First-principles data

Within N12, MgAu2Al (space group Fm-3m) is found to have a volume of the conventional unit cell (16 atoms) of 265.8 Å³ and a volume per atom of 16.61 Å³.